First-principles data

1. Tl₄HfTe₄ (R-3, rhombohedral): DFT-HSE06 computed band gap including spin-orbit coupling 0.62 eV
2. TaFeRuAl (F-43m, cubic): DFT-r2SCAN average ion-clamped dielectric constant 27.93
3. Mg₄TeSe₂S (P-4m2, tetragonal), V_Mg, 2g site at (0, 0.5, 0.15): r2SCAN+rVV10 with HSE06 band edges (−1/−2) defect level above the top of the valence band 2.11 eV, (−1/−2) defect level below the bottom of the conduction band 0.75 eV
4. Sr₂HfSnO₆ (P2₁/c, monoclinic), n-type carriers: HSE06+SOC Seebeck coefficient S at T = 900 K and doping concentration 1e+18 cm⁻³ -544 uV/K, Seebeck coefficient S at T = 900 K and doping concentration 1e+19 cm⁻³ -349 uV/K, Seebeck coefficient S at T = 900 K and doping concentration 1e+20 cm⁻³ -183 uV/K, Seebeck coefficient S at T = 900 K and doping concentration 1e+21 cm⁻³ -93 uV/K
5. PbAl₂SnO₆ (Amm2, orthorhombic): HSE06+BSE median optical transition energy 6.969 eV
6. ThPS(1 0 0) (P4/nmm, tetragonal), a half-occupied layer of ThPS termination above ThPS: DFT-r2SCAN isotropic surface stress f (tensile positive) 0.9 N/m
7. CoRhAl2 (P4/mmm): DFT-r2SCAN cell volume per atom 12.5 Å³/atom
8. Gd₃AlO₆ (Cmc2₁, orthorhombic): DFT-r2SCAN conduction-band effective mass along a 1.8 m_0, b-axis electron effective mass 4.4 m_0, electron effective mass along the c axis 4.5 m_0
9. Sr₂CdO₃ (Imm2, orthorhombic): OFR2 CBM effective mass 0.32 m_0
10. lead thiosilicate (P2₁/c, monoclinic): DFT-HSE06 computed direct band gap 3.00 eV, computed band gap including spin-orbit coupling 2.49 eV, computed smallest direct gap including spin–orbit coupling (SOC) 2.51 eV
11. zincospiroffite (Zn₂Te₃O₈), N_O, 8f site at (0.24, 0.52, 0.46), most favorable growth conditions for the defect: r2SCAN with HSE06 band edges charge-state +2 formation energy (E_F at the VB maximum) 1.25 eV, charge-state 0 formation energy (E_F at the VB maximum) 3.76 eV, charge-state -1 formation energy (E_F at the VB maximum) 5.08 eV
12. Ba3Zr2Se7 (I4/mmm): r2SCAN+rVV10 ⟨q_Bader⟩(Ba) 1.52 e, ⟨q_Bader⟩(Zr) 2.05 e, ⟨q_Bader⟩(Se) -1.24 e
13. CdZn₃Se₄(1 0 0) (P-4m2, tetragonal), CdZnSe₂ termination above Zn₂Se₂, from the bulk band edges: DFT-HSE06 CBM depth below vacuum 4.09 eV
14. Rb2FeF4 (I4/mmm): r2SCAN+U shifted to the HSE06 gap optical absorption edge at 1 μm⁻¹ (direct transitions only) 6.09 eV, computed optical absorption onset relative to E_g 2.49 eV, optical absorption edge at 10 μm⁻¹ (direct transitions only) 6.67 eV, absorption coefficient at 589 nm from direct transitions 0.00 per μm, limiting efficiency of a 0.5-micrometre-thick solar cell based on the direct absorption spectrum 0.0 %
15. MgYAg₂ (P4/mmm, tetragonal): PET-OMAD-S (machine-learned potential) highest zone-center phonon frequency of the computed cell 219.4 cm-1
16. SrCaGa₂, slab model of the (010) surface, ca. 8 Å thick, in the ordered crystal's own setting, outermost Ca sites occupied by Ba: DFT-HSE06 computed band-gap energy 0.00 eV
17. W₃Te (P4/nmm, tetragonal): DFT-r2SCAN bulk elastic modulus 68 GPa
18. bixbyite indium sesquioxide (Ia-3, cubic): DFT-r2SCAN mean Bader basin volume V_Bader of In 12.3 Å3, mean Bader basin volume V_Bader of O 13.6 Å3
19. Ta₃SiC₂ (P6₃/mmc, hexagonal): DFT-r2SCAN bulk elastic modulus 265 GPa
20. ScZrNiRu (F-43m): DFT-r2SCAN real part ε_1 of the complex permittivity for 633 nm light 2.1, imaginary part of the dielectric function at 633 nm 15
21. t-barium tetrafluorostannate, V_F, 2c lattice site at (0.25, 0.25, 0.81) in reduced coordinates: r2SCAN+rVV10 with HSE06 band edges 0–0 transition energy for hole capture starting from charge state 0 3.50 eV, reorganisation energy λ for hole capture by a centre of charge 0 1.30 eV, emission maximum assuming radiative hole capture by a center of charge 0 2.20 eV, emission FWHM at 300 K for hole capture in charge state 0 0.64 eV
22. Ga-doped TiSi(001)/Si(111) interface (Ga on Si site), 2D concentration of 1.95×10¹⁴ atoms per cm²: DFT-HSE06 (remark: an idealized interface; the same calculation in r2SCAN failed its lab check) n-SBH shift relative to the undoped interface 0.45 eV
23. C₁₄H₁₈N₄O₂S₂Si (C2, monoclinic): r2SCAN+rVV10 formation energy per atom -0.23 eV per atom
24. Al₂Te₂IBr (Cm, monoclinic): r2SCAN+rVV10 E_hull 19 meV/atom, cohesive energy per atom 3.31 eV per atom, mass density 4.01 g cm⁻³, formation energy per atom including spin-orbit coupling -0.729 eV per atom
25. P-62m CaAgP(10-10) on P-3m1 SnS2(0001): r2SCAN+rVV10 ideal work of separation (W_sep) 0.78 J m⁻², shortest interfacial contact distance 2.68 Å, dipole-induced potential shift at the interface -1.81 eV
26. Pr2Pd2Cd (P4/mbm): DFT-r2SCAN real part ε_1 of the complex permittivity for 633 nm light -2.5, imaginary part of the dielectric function at 633 nm 13
27. Ge₃(PO₄)F₃(10-10) (R3, rhombohedral), Ge (out of Ge₂O) termination above F (out of GeF), O, a half-occupied layer of F and PO, from the bulk band edges: DFT-r2SCAN CBM depth below vacuum 2.68 eV
28. Sc₄GeN₃(10-11) (P6₃/mmc, hexagonal): r2SCAN+rVV10 surface formation energy 1.92 J m⁻²
29. SmAlO3 (Pnma), Al 2p3/2 core level: DFT-HSE06 E_B referred to the valence-band maximum (VBM) 70.71 eV
30. Fr₂SeCl₄ (I4/mmm, tetragonal): r2SCAN+rVV10 E_hull 61 meV/atom, mass density 4.13 g cm⁻³, formation energy per atom including spin-orbit coupling -1.497 eV per atom
31. Pmmn Cu3Al(001) on P4/nmm AgLaOS(103): r2SCAN+rVV10 (remark: this method failed a lab check: work of separation) ideal work of separation (W_sep) 1.72 J m⁻²
32. Ti₂Fe₃Pt₄ (C2/m, monoclinic): DFT-r2SCAN plasma energy ħω_p 3.37 eV, square root of the mean-square Fermi velocity 3.24 ×10⁵ m/s, figure of merit ρ_0λ 15.6 ×10⁻¹⁶ Ω m², minimum plasma frequency 2.95 eV, ω_p,max 3.68 eV, resistivity scaling figure of merit ρλ for the best axis 12.7 ×10⁻¹⁶ Ω m²